Calculated properties

According to DFT (r2SCAN), Ag1 Si1 Zr2 (space group P-1, triclinic) has a unit cell volume (80 atoms) of 1518 Å³. At the r2SCAN+rVV10 level, Br6 Mg2 Tl1 (space group P-1, triclinic) shows a unit cell volume (18 atoms) of 526.9 Å³. According to DFT (r2SCAN), MgFe2O3 (space group Immm) has a unit cell volume (Z = 2) of 114.2 Å³. According to PBE+D3(BJ), Bi2 O1 Te2 (space group P4/nmm, tetragonal) has a unit cell volume (10 atoms) of 277.8 Å³. At the DFT (PBEsol) level, Hf3Cu4Si4 (space group Immm) shows a unit cell volume of 314.9 Å³ and a number of atoms in the cell of 22. At the SCAN level, Hg1 Pb3 S4 (space group P-43m, cubic) shows a unit cell volume (8 atoms) of 262.9 Å³ and a volume per atom of 32.86 Å³. At the DFT (r2SCAN) level, Ca1 Ga2 Pt2 (space group I4/mmm, tetragonal) shows a unit cell volume (10 atoms) of 190.0 Å³. According to vdW-DF2, 4H-ZnS has a unit cell volume of 173.1 Å³, a number of atoms in the cell of 8 and a volume per atom of 21.63 Å³. At the DFT (r2SCAN) level, Ag3 Ca1 Y5 (space group Amm2, orthorhombic) shows a unit cell volume (18 atoms) of 500.2 Å³. At the DFT (r2SCAN) level, Mg2 S4 Sn1 (space group Pmn21, orthorhombic) shows a unit cell volume (Z = 2) of 355.9 Å³. According to HSE12, NbC (space group P-62m) has a unit cell volume of 71.58 Å³ and a number of formula units Z of 3. According to r2SCAN+rVV10, Fe1 Ni3 (space group Pmmm, orthorhombic) has a unit cell volume (4 atoms) of 42.94 Å³. At the DFT (r2SCAN) level, alpha-cristobalite SiO2 shows a unit cell volume (Z = 4) of 171.7 Å³. According to DFT (PBE), Al2 Ga3 Sb5 (space group R3m, rhombohedral) has a unit cell volume (hexagonal axes) of 901.6 Å³ and a number of atoms in the cell of 30. At the TM level, Au1 In2 Zr1 (space group P4/mmm, tetragonal) shows a unit cell volume (4 atoms) of 80.56 Å³. According to PBE+D3(BJ), beta-GaSe has a unit cell volume of 197.3 Å³ and a number of atoms in the cell of 8. According to DFT (r2SCAN), Ge1 P2 Si1 (space group R3m, rhombohedral) has a unit cell volume (hexagonal axes) of 267.1 Å³ and a number of formula units Z of 3. At the DFT (PBEsol) level, β-Mg2P2O7 shows a unit cell volume of 234.9 Å³ and a number of atoms in the cell of 22. According to vdW-DF-cx, Au1 K4 P2 Rb1 (space group R-3m, rhombohedral) has a unit cell volume (hexagonal axes) of 725.7 Å³ and a number of formula units Z of 3. According to HSE12, As2 La1 Li3 (space group P-3m1, trigonal) has a unit cell volume of 114.5 Å³, a number of formula units Z of 1 and a volume per atom of 19.08 Å³. At the r2SCAN+rVV10 level, Ag2 Ge1 Mg1 O4 (space group Pc, monoclinic) shows a unit cell volume (16 atoms) of 217.1 Å³. According to r2SCAN+rVV10, H6 K2 Sn1 (space group Fm-3m, cubic) has a unit cell volume (Z = 4) of 536.8 Å³. According to DFT (PBEsol), Ge1 Si1 Ti1 Zr1 (space group Pm, monoclinic) has a unit cell volume of 132.2 Å³ and a number of formula units Z of 2. At the DFT (PBEsol) level, Ba4 Ir1 Se6 (space group R-3c, rhombohedral) shows a unit cell volume (hexagonal axes, Z = 6) of 1917 Å³ and a volume per atom of 29.04 Å³.